r²SCAN predicts that SmZn2 (No. 74) has an unscreened plasma frequency of 3.9 eV, a root mean square electron velocity on the Fermi surface of 0.39 ×10⁶ m/s, a DOS at EF summed over both spin channels of 0.78 per eV per atom, an Eliashberg coupling constant λ of 0.70, a transport electron-phonon coupling constant of 0.74 and an energy below which phonons contribute 50% of the transport coupling constant λtr of 10 meV.
PET-OMAD-S (machine-learned potential) predicts that IrCuZn4Si2 (P-6m2) has a lowest optical phonon frequency at Γ (imaginary shown as negative) of 64.99 cm-1.
r2SCAN+U shifted to the HSE06 gap gives AlVO3 (No. 11) a static refractive index n(0) of 1.89, an electronic dielectric constant of 3.56, a n(589 nm) of 1.92, a birefringence Δn at long wavelengths of 0.084, a Δn at 589 nm of 0.094 and an Abbe coefficient of 33.
r²SCAN predicts that BaRu2O6 (No. 162) has a G of 38 GPa and a Young's modulus E of 100 GPa.
vdW-DF predicts that Ba2IrNiO6 (No. 225) has a volume of 13.9 Å³ per atom.
r2SCAN+rVV10 with dielectric-dependent hybrid r2SCAN band edges predicts that P63/mmc MoS2(0001) on 4H SiC(0001)A (remark: this method missed its lab check) has a conduction band offset Ec(MoS2) − Ec(SiC) of -1.18 eV.
r2SCAN+rVV10 predicts that AuAsSe4 (No. 2) has an elastic stiffness constant C24 of 7.5 GPa, an elastic stiffness constant C25 of -8.0 GPa, an elastic stiffness constant C26 of -9.5 GPa, an elastic stiffness constant C34 of 6.2 GPa, an elastic stiffness constant C35 of -11.0 GPa and an elastic stiffness constant C36 of -11.8 GPa.
r2SCAN+rVV10 predicts that the silicon ditelluride (0001) (P-3m1)/dysprosium(0001) (P63/mmc) interface has a work per unit area to separate the interface into two free surfaces of 2.57 J/m², a shortest nearest-neighbour distance across the interface of 2.85 Å and a contact potential Vc of 1.63 eV.
r2SCAN+rVV10 and r2SCAN gives K2CuTaSe4 (No. 70) a dimensionless Fröhlich coupling strength for electrons of 3.48, a polaron binding energy for electrons of 59 meV, a Fröhlich coupling constant α for holes of 3.66, a hole polaron stabilization energy of 63 meV and a h⁺ polaron eff. mass of 4.8 m0.
r2SCAN+rVV10 gives AlAsO4 (P3121) a ΔEf of -2.21 eV per atom. Experiment gives it a formation enthalpy of -2.4721 eV/atom (298.15 K).
r2SCAN+rVV10 predicts that Fr4HgSb2 (No. 166) has a density-of-states mass of conduction electrons of 0.23 m0, a conduction band effective density of states Nc at 300 K of 2.8e+18 cm⁻³, an energy of the next conduction band above the lowest one of 1.03 eV, an effective hole mass of 1.1 m0, a mdh* of 2.2 m0 and an effective DOS Nv (T = 300 K) of 8.5e+19 cm⁻³.
r²SCAN gives Ni6AlGe (No. 123) an unscreened Drude ħω_p of 2.81 eV, a minimum principal-axis bare plasma energy ħω_p,min of 2.72 eV, a lowest plasmon energy of 19.08 eV, a LSPR quality factor −ε′/ε″ (λ = 633 nm) of 0.48, a solar absorptance αs (opaque) of 33 % and a T_vis of a 10 nm film of 18 %.
r²SCAN predicts that Tl2Ni3PtS6 (No. 164) has an effective mass of electrons of 0.62 m0.
LDA predicts that PbZr5C3Ge3 (No. 156) has a theoretical energy band gap of 0.00 eV.
rMS-RPBEl predicts that the (11-20) AgCu surface (No. 166) (4.1 Å slab) has a vacuum work function of 4.11 eV.
HSE06 predicts that NaAgAl2S4 (No. 82) (under biaxial strain of +1% in the (001) plane) has a lowest optical phonon frequency at Γ (imaginary shown as negative) of 61.23 cm-1.